Computed values

At the DFT (r2SCAN) level, BaMnSbAs (No. 129) shows a magnetovolume expansion of 9.01 % and a unit-cell deformation Σ_M between spin-polarised and non-spin-polarised structures of 1.71 %.